Calculated properties

Task: estimate the DFT-r2SCAN result for tetragonal RuRhAl2 in P4/mmm, tetragonal.
Answer: unit cell volume 52.85 Å³ and number of formula units Z 1